Crystal  Space group  Method  Remark  Result
C$_2$F$_6$Se  P2$_1$/m  rev-vdW-DF2  doubtful: two programs disagree under rev-vdW-DF2  unit-cell volume (18 atoms) 256.4 Å³
NaHS  I4/m  r2SCAN  -  cell volume 417.5 Å³; number of atoms in the cell 24